Simulation summary

We ran r2SCAN on the (100) HoTi2Ga4 surface (space group I4/mmm, #139) (top layer 2 Ga, then HoTi2) and found that its outward relaxation of surface Ga atoms relative to the slab center is -0.04 Å. When the (0001) CaCO3 surface (space group P321, #150) (top layer a half-occupied layer of Ca, then CO3) is calculated with r2SCAN, the outward relaxation of surface Ca atoms relative to the slab center is -0.28 Å. When the (001) BaCuP2O7 surface (space group P-1, #2) (top layer CuPO3, then O) is calculated with r2SCAN, the outward relaxation of surface P atoms relative to the slab center is -0.01 Å and the outward relaxation of surface Cu atoms relative to the slab center is 0.84 Å. When the (0001) ScHfAu2Ga2 surface (space group P-6m2, #187) (top layer a half-occupied layer of Sc, then Au) is calculated with r2SCAN, the outward relaxation of surface Sc atoms relative to the slab center is -0.40 Å.